Computed values

Task: estimate the r²SCAN result for the HgZn$_2$Te$_3$(010) surface (Cc, monoclinic).
Answer: surface ionization energy 5.31 eV

Q: What does r2SCAN+rVV10 and r2SCAN give for silver tricyanomethanide (Ima2, orthorhombic)?
A: The strongest Raman line is 2298 cm-1, the strongest Raman line percent of area is 24, the strongest Raman line efficiency is 730 ×10⁻⁹ per cm per sr, the total Raman efficiency is 3000 ×10⁻⁹ per cm per sr and the mean electronic permittivity is 3.38.

Q: What does r²SCAN give for the (111) surface of MgSc2O4 (Fd-3m) (ending in half a plane of Sc over Mg)?
A: The filled surface states above valence top is 0.53 eV, the empty surface states below conduction bottom is 1.51 eV and the tensile surface stress averaged over directions is -1.9 N/m.

Task: estimate the r²SCAN result for CaLa$_6$Mg (C2/m, monoclinic).
Answer: bulk modulus 21 GPa

Q: What does HSE give for chalcopyrite copper aluminum disulfide?
A: The computed band gap is 3.16 eV.
As measured, CuAlS2 (I-42d) has a band gap of 3.5 eV (chalcopyrite).

Q: What does r²SCAN give for Y$_2$CoPt$_3$Ga$_4$ (P-4m2, tetragonal)?
A: The states at the Fermi level is 0.58 per eV per atom.

Task: estimate the HSE06 + SOC result for the Ge/Hg$_{0.25}$Zn$_{0.5}$Cd$_{0.25}$S heterojunction (substrate: Ge(110)).
Answer: hole barrier from the first layer into the second 1.773 eV, computed first layer's gap 0.716 eV and computed second layer's gap 2.002 eV

Task: estimate the GGA-PBEsol result for YCoF$_6$ (R-3, rhombohedral) (on the lattice of InCoF6).
Answer: spin polarisation near the Fermi level -100 % and largest spin moment on one atom 3.115 μB

Task: estimate the r²SCAN result for the monoclinic indium vanadate(110) surface (C2/m, monoclinic).
Answer: surface ionization energy 7.07 eV

Task: estimate the r²SCAN result for TiWB (Fmmm, orthorhombic).
Answer: plasma frequency 4.32 eV, rms Fermi velocity 3.83 ×10⁵ m/s, resistivity times mean free path 10.7 ×10⁻¹⁶ Ω m², lowest plasma frequency 3.33 eV, highest plasma frequency 5.40 eV and resistivity times mean free path along best axis 7.24 ×10⁻¹⁶ Ω m²

Q: What does r2SCAN+rVV10 give for LiTmIn$_2$Cl$_6$ (P2$_1$/c, monoclinic)?
A: The electron effective mass is 0.66 electron masses.

Task: estimate the r²SCAN result for Co$_2$UN$_2$ (P-3m1, trigonal).
Answer: volume 11.5 Å³ per atom

Task: estimate the r²SCAN result for κ-Hf$_9$Mo$_4$S.
Answer: states at the Fermi level 0.69 per eV per atom

Task: estimate the r²SCAN result for BaPdPtZn (R3m, rhombohedral).
Answer: plasma frequency 4.53 eV, rms Fermi velocity 6.86 ×10⁵ m/s, resistivity times mean free path 17.6 ×10⁻¹⁶ Ω m², lowest plasma frequency 2.99 eV, highest plasma frequency 5.12 eV and resistivity times mean free path along best axis 14.1 ×10⁻¹⁶ Ω m²

Task: estimate the LAK result for W$_2$RuPt (Pmmm, orthorhombic) (remark: doubtful: it includes the strain energy of another functional's geometry).
Answer: formation energy -0.06 eV per atom

Q: What does HSE give for HfAu$_2$ (I4/mmm, tetragonal) (remark: without LO-TO splitting)?
A: The highest zone-center phonon is 149 cm⁻¹.

Q: What does r2SCAN + SOC give for orthorhombic magnesium tin nitride?
A: The undoped carriers of each sign (900 K) is 3e+15 per cm³.

Q: What does r²SCAN give for MgRhSi (P4/nmm, tetragonal)?
A: The resistivity times mean free path along worst axis is 14.3 ×10⁻¹⁶ Ω m².

Q: What does HSE give for Ti$_2$VO$_5$ (Cmcm, orthorhombic)?
A: The computed band gap is 0.86 eV.

Q: What does HSE give for the SbSe$_2$(11-2) surface (C2/m, monoclinic) (top layer SbSe$_2$, then SbSe$_2$, from the bulk band edges)?
A: The surface electron affinity is 4.27 eV.

Q: What does HSE give for NiRuF$_5$ (C2/c, monoclinic)?
A: The sizes of the largest moments within atomic spheres (Ni) is 1.73 μB and the sizes of the largest moments within atomic spheres (Ru) is 0.64 μB.

Task: estimate the HSE result for Cd$_2$BO$_3$F (R-3c, rhombohedral).
Answer: computed band gap 3.76 eV

Task: estimate the r2SCAN+rVV10 result for C$_{10}$H$_{10}$Br$_4$MnN$_2$ (C2/c, monoclinic).
Answer: elastic constant (C44) 3.3 GPa, elastic constant (C55) 22.1 GPa, elastic constant (C66) 4.8 GPa, elastic constant (C15) 13.5 GPa, elastic constant (C25) 1.6 GPa and elastic constant (C35) 15.5 GPa

Task: estimate the r²SCAN result for Mn2Se3 (C2/m).
Answer: bulk modulus 44 GPa